Crystal & Space group & Method & Result \\
\hline
NbTaMo4 & Cmm2 & PBEsol & unit cell volume 191.9 Å³; number of atoms in the cell 12; volume per atom 15.99 Å³ \\
Li$_{3}$AgCl$_{4}$ & R3m & PBEsol & unit cell volume (hexagonal axes, Z = 3) 514.1 Å³; volume per atom 21.42 Å³ \\
RbAgSiCl$_{6}$ & P312 & HSE06 & unit cell volume (Z = 1) 271.0 Å³ \\
CaAl2O4 & P21/c & r2SCAN & unit cell volume 698.9 Å³; number of atoms in the cell 56; volume per atom 12.48 Å³ \\